Calculations on BaInMg2Rh [P4/mmm] with r²SCAN yield a magnetic moment per formula unit of 0.4 μB.
Calculations on Au2K2Te4U [C2/m] with r2SCAN+rVV10 yield a magnetic moment per formula unit of 0.00 μB.